Calculated properties

## Mg8Ag6AlGa (space group I4/mmm)
DFT (r2SCAN) results
cell volume: 582.6 Å³
number of formula units Z: 2

## PbCdSeTe (space group No. 160)
DFT (r2SCAN) results
cell volume (hexagonal axes, 12 atoms): 343.8 Å³

## In7PBi4Sb2 (space group No. 160)
hybrid DFT (HSE06) results
cell volume (hexagonal axes): 1490 Å³
number of atoms in the cell: 42

## PF5 (space group No. 87)
PET-OMat-S+D3(BJ) (machine-learned potential) results
cell volume (12 atoms): 149.2 Å³
volume per atom: 12.43 Å³

## LiCrZrS4 (space group Imma)
DFT (r2SCAN) results
cell volume: 554.1 Å³
number of atoms in the cell: 28

## KBrF4 (space group No. 140)
hybrid DFT (HSE06) results
cell volume: 440.2 Å³
number of atoms in the cell: 24

## CsNiF4 (cesium nickel fluoride) (space group No. 55)
DFT (r2SCAN) results
cell volume: 184.3 Å³
number of atoms in the cell: 12
volume per atom: 15.36 Å³

## Pt6Si2Ge (space group No. 174)
DFT-PBEsol results
cell volume (9 atoms): 131.1 Å³

## Sc6WO12 (scandium tungsten oxide) (space group No. 148)
DFT (r2SCAN) results
cell volume (hexagonal axes): 645.8 Å³
number of formula units Z: 3

## intermetallic AuSn (space group No. 11)
DFT (r2SCAN) results
cell volume (Z = 2): 88.52 Å³

## Cs2AgAuCl6 (cesium silver gold chloride) (space group No. 123)
HSEsol results
cell volume (20 atoms): 573.6 Å³

## Sb4TeSe (space group P-3m1)
r2SCAN+D3(BJ) results
cell volume: 352.9 Å³
number of formula units Z: 2

## TiVMo2O6 (titanium vanadium molybdenum oxide) (space group No. 146)
DFT-PBEsol results
remark: doubtful
cell volume (hexagonal axes): 305.8 Å³
number of formula units Z: 3

## ordered Sn0.25Si0.25Ge0.5 (space group No. 8)
DFT-PBEsol results
cell volume (24 atoms): 588.4 Å³

## In3GaTe3Se (space group No. 1)
DFT-PBEsol results
cell volume: 214.1 Å³
number of atoms in the cell: 8

## MnTh2N3 (space group Immm)
DFT (r2SCAN) results
cell volume: 173.2 Å³
number of atoms in the cell: 12
volume per atom: 14.43 Å³